PET-MAD-S 1.6 (machine-learned potential) predicts that tetragonal Mo1 Ta5 (space group P4/mmm) has a unit cell volume of 106.3 Å³, a number of formula units Z of 1 and a volume per atom of 17.71 Å³.

SevenNet-l3i5 (machine-learned potential) predicts that cubic Na1 Nb1 S6 Sr2 (space group Fm-3m) has a conventional cell volume (Z = 4) of 1002 Å³ and a volume per atom of 25.04 Å³.

DFT-PBEsol predicts that tetragonal In1 Na1 Te2 (space group I4/mcm) has a volume of the conventional unit cell (Z = 4) of 482.6 Å³.

r2SCAN+rVV10 predicts that Ca3PbSe3S (space group Pm-3m) has a conventional cell volume (Z = 1) of 208.6 Å³.